Compound & Space group & Functional & Optical dielectric constant (real part, 633 nm) & Im(ε) at 633 nm \\
\hline
Ru4AuAl5 & P4/mmm & DFT-r2SCAN & 1.7 & 9.3 \\
CuSbSe2 & Pm & r2SCAN+rVV10 & 9.5 & 13 \\
Ni$_5$Si$_3$ & C2/c, monoclinic & DFT-r2SCAN & -4.9 & 15 \\
HfNi5Sb & P4/mmm & DFT-r2SCAN & -8.9 & 40 \\
FeGaAl & Pmmm, orthorhombic & DFT-r2SCAN & 3.9 & 19 \\
PdZn$_2$ & Cmcm, orthorhombic & DFT-r2SCAN & -12 & 9.7 \\
Pd$_2$Pt$_2$Sn & C2/m, monoclinic & DFT-r2SCAN & -8.0 & 21 \\
Ba4AsI2Cl & P2/m & r2SCAN+rVV10 & 2.0 & 0.77 \\
La$_2$Si$_2$I & Imma, orthorhombic & r2SCAN+rVV10 & 2.8 & 14 \\
Nb2VMo8 & P1 & DFT-r2SCAN & -2.5 & 29 \\
Ca$_3$Ir & Pnma, orthorhombic & DFT-r2SCAN & -2.7 & 14 \\
Rh6Ga5Ge & Cmmm & DFT-r2SCAN & 3.4 & 16 \\
RuIrB$_2$ & P-6m2, hexagonal & DFT-r2SCAN & 6.5 & 12 \\
LaAuZn2 & F-43m & DFT-r2SCAN & -13 & 12 \\
BaSrPtGa & R3m, rhombohedral & r2SCAN+rVV10 & -5.7 & 7.3 \\
HfPd$_5$In$_2$ & I4/mmm, tetragonal & DFT-r2SCAN & 17 & 22 \\
CaNiIr$_2$Ga$_4$ & R-3m, rhombohedral & DFT-r2SCAN & -5.2 & 20 \\
Ca2Sn2Bi3 & C2/m & r2SCAN+rVV10 & 12 & 23 \\
La$_2$Rh$_5$Cu$_5$ & Pmmm, orthorhombic & DFT-r2SCAN & -8.5 & 24 \\
SrNiCuSi$_2$ & I-4m2, tetragonal & DFT-r2SCAN & -0.12 & 7.4 \\
LaRhCuSn$_2$ & P4/nmm, tetragonal & DFT-r2SCAN & -1.8 & 11 \\
LaPd$_2$Zn$_{10}$ & Fmmm, orthorhombic & DFT-r2SCAN & -11 & 15 \\
La$_2$ScRh$_3$Sb$_4$ & P-4m2, tetragonal & DFT-r2SCAN & 5.4 & 14 \\
EuPb$_2$Bi & P4/mmm, tetragonal & r2SCAN+rVV10 & -19 & 22 \\